First-principles data

Formula	Space group	Case	Theory	Result
CuCa2	C2/m	-	DFT (r2SCAN)	states at the Fermi level per eV per atom of its element (Ca 3d) 0.62; states at the Fermi level per eV per atom of its element (Cu 3d) 0.056
ThCoF6	R-3	-	r2SCAN+U	effective density of valence states at 300 K 2.5e+21 per cm³; distance to the next valence band of its spin 0.00 eV; distance to the valence top of the other spin 0.89 eV
GeSb4Te4	P-3m1	-	hybrid DFT (HSE06)	calculated band gap 0.0 eV
Al3MnZn2S8	R-3m	-	DFT (r2SCAN)	mean Bader charge (Zn) 0.98 e; mean Bader charge (Mn) 1.36 e; mean Bader charge (Al) 2.38 e; mean Bader charge (S) -1.31 e
tetragonal Mo5Si3	-	-	DFT (r2SCAN)	states at the Fermi level per eV per atom of its element (Mo 4d) 0.71; states at the Fermi level per eV per atom of its element (Si 3p) 0.061
Mg5BaP4	P-3m1	-	DFT-LDA	mean electron effective mass 0.40 m_e
Cu4Au2Pt	I4/mmm	neutral point defect Cu(i), simulation box of 28 atoms	DFT (r2SCAN)	largest shift of a host atom 0.020 Å
Ni3Sc2	I4/mmm	-	DFT (r2SCAN)	largest atomic moment 0.42 μB; magnetisation 0.00 T; size of the spin polarisation at Fermi level 0.00 %; lead of parallel spins over the best other order -7 meV per magnetic atom